DFT results

Q: What does r²SCAN give for Pr₅Ru₂O₁₂ in C2/m, monoclinic?
A: The total magnetic moment μ_tot excluding 4f electrons is 0.00 μB per formula unit.